We ran r2SCAN on PbP7 in P21/c and found that its cell volume is 721.0 Å³ and its number of formula units Z is 4.